crystal & symmetry & method & mean bond length at the Sc site for 6-fold coordination [Å] \\
\hline
La3Sc2P4As & Immm & DFT-r2SCAN & 2.860 \\